Calculated properties

Compound & Space group & Case & Theory & Ru isomer shift δ (vs. Ru metal) [mm/s] & Ru quadrupole interaction eQV_zz [mm/s] & Main component V$_{zz}$ of the EFG tensor at Ru [×10²¹ V/m²] & EFG asymmetry (Ru) \\
\hline
Ni2RuRh2 & P-3m1 & 99Ru Mössbauer spectrum & r²SCAN & 0.02 & 0.12 & 1.61 & 0.00 \\
Er$_{2}$Ru$_{2}$O$_{7}$ pyrochlore & - & 99Ru Mössbauer resonance & r²SCAN & -0.24 & -1.17 & -15.1 & 0.05 \\
SrRu$_{2}$GeN & Cmcm & 99Ru Mössbauer resonance & r²SCAN & -0.32 & 0.68 & 8.73 & 0.87 \\
V5CrRu2 & I4/mmm & 99Ru Mössbauer spectrum & r²SCAN & 0.13 & -0.21 & -2.74 & 0.00 \\
La4RuCu3 & P4/mmm & 99Ru Mössbauer spectrum & r²SCAN & -0.03 & 0.12 & 1.59 & 0.00 \\
La$_{3}$Ru$_{2}$Sn$_{3}$ & C2/m & 99Ru Mössbauer resonance & r²SCAN & -0.36 & 1.31 & 17.0 & 0.42 \\
Ca2YbRuO6 & P21/c & 99Ru Mössbauer spectrum & r²SCAN & 0.07 & -0.10 & -1.23 & 0.57 \\
Y3Ru2Hg & P4/mmm & 99Ru Mössbauer spectrum & r²SCAN & -0.14 & 0.18 & 2.30 & 0.00 \\
HfRu$_{2}$IrB & P4/mmm & 99Ru Mössbauer resonance & r²SCAN & -0.29 & 0.34 & 4.35 & 0.82 \\